DFT results

With r2SCAN, we obtain for Bi2O2(SO3) in Pc a B_0 of 30 GPa.
With r2SCAN, we obtain for YMoN2 in Pnma a B_0 of 225 GPa.
With r²SCANh, we obtain for inverse spinel MgIn2S4 in Imma a B_0 of 77 GPa.
Experimentally, MnO2 (pyrolusite, P42/mnm) has a bulk modulus of 260 GPa (isothermal). With r²SCAN+U, we obtain for MnO2 in Pa-3 a B_0 of 260 GPa.
With r2SCAN, we obtain for Sr2Rh4SnBi3 in P-4m2 a B_0 of 89 GPa.
With r2SCAN, we obtain for Sc4PtCu2Ag in R-3m a B_0 of 106 GPa.
Calculations on RbLiBeTe2 in Cmme with r²SCAN+rVV10 yield a B_0 of 23 GPa.
With PBEsol, we obtain for Ti3SiB in Cmcm (on the lattice of Ti3SiC) a B_0 of 187 GPa.